First-principles data

When manganese hydrazinium sulfate (space group P-1) is calculated with r²SCAN+U+rVV10, the effective mass of electrons is 0.80 mₑ.

When C12H16N2O4 (space group P-1) is calculated with r²SCAN+rVV10, the effective mass of electrons is 19.00 mₑ.

When K2InVCl6 (space group P-1) is calculated with r²SCAN+U+rVV10, the effective mass of electrons is 4.00 mₑ.

When indium selenochloride (space group P3m1) is calculated with HSEsol, the effective mass of electrons is 0.25 mₑ.

We ran LDA on C7H3ClN2O2 (space group P-1) (pressurized to 1.5 GPa) (remark: doubtful) and found that its effective mass of electrons is 7.04 mₑ.

When GaPSSe3 (space group P1) is calculated with PBEsol, the effective mass of electrons is 0.65 mₑ.

We ran r²SCAN on ordered Mg0.8Zn0.2O (space group I4/m) and found that its effective mass of electrons is 0.35 mₑ.

When MoCa2SrO6 (space group P21/c) is calculated with r²SCAN, the effective mass of electrons is 1.40 mₑ.

When PdCaO3 (space group P6322) is calculated with LDA (remark: doubtful), the effective mass of electrons is 1.96 mₑ.

We ran r²SCAN+rVV10 on Bi2HgK2Rb2 (space group R-3m) and found that its effective mass of electrons is 0.22 mₑ.

We ran r²SCAN on BaTiS3 (space group Pnma) and found that its effective mass of electrons is 0.32 mₑ.

We ran r²SCAN on MgCd5S5Se (space group P3m1) and found that its effective mass of electrons is 0.16 mₑ.

We ran r²SCAN on Nb2RaFr2O7 (space group C2/m) and found that its effective mass of electrons is 1.10 mₑ.

We ran r²SCAN on Ca3Sm2PuN6 (space group C2/m) and found that its effective mass of electrons is 6.40 mₑ.

When C16H12N8Se2 (space group P-1) (pressurized to 4.5 GPa) is calculated with mBJ (remark: doubtful), the effective mass of electrons is 3.54 mₑ.

We ran AM05 on Ag4Ge2S4TeSe (space group Cm) ((001) in-plane biaxial strain of +1%) and found that its effective mass of electrons is 0.10 mₑ.

When zirconium(IV) sulfide (space group C2/m) is calculated with r²SCAN, the effective mass of electrons is 0.79 mₑ.

We ran HSE06+D3(BJ) on C3H3ClN2O3 (space group P21/m) and found that its effective mass of electrons is 3.69 mₑ.

We ran r²SCAN on ErP3O9 (space group Cc) and found that its effective mass of electrons is 0.55 mₑ.

We ran AM05 on digallium pentatelluride (space group I4/m) (+3.38% shear deformation between [001] and [100]) (remark: doubtful) and found that its effective mass of electrons is 0.16 mₑ.

We ran r²SCAN on LiIrTe2 (space group P63/mmc) and found that its effective mass of electrons is 0.48 mₑ.

When AlCaAsO (space group P63mc) is calculated with LDA, the effective mass of electrons is 0.31 mₑ.

We ran LDA on PtCs2I2Br2 (space group Pmm2) and found that its effective mass of electrons is 0.75 mₑ.

When Al4CdAs4Se (space group R3m) is calculated with PBEsol (remark: doubtful), the effective mass of electrons is 0.10 mₑ.

We ran r²SCAN on Ca2SrPN (space group P4/mmm) and found that its effective mass of electrons is 0.29 mₑ.

When ZrAl2Na2S6 (space group C2/m) is calculated with r²SCAN, the effective mass of electrons is 0.92 mₑ.

When CoSrPoO5 (space group C2/c) is calculated with r²SCAN+U, the effective mass of electrons is 0.51 mₑ.

We ran r²SCAN on delafossite AgScO2 (space group R-3m) and found that its effective mass of electrons is 0.63 mₑ.

When InSbSSe2 (space group P3m1) (-0.5% [11-20] uniaxial strain) is calculated with r²SCAN+D3(BJ), the effective mass of electrons is 0.18 mₑ.

When KAlN4H8 (space group C2221) is calculated with r²SCAN, the effective mass of electrons is 0.50 mₑ.

We ran r²SCAN+U on MoZrCa2O6 (space group P-1) and found that its effective mass of electrons is 0.93 mₑ.

We ran r²SCAN+rVV10 on C38H32As2 (space group C2) and found that its effective mass of electrons is 8.80 mₑ.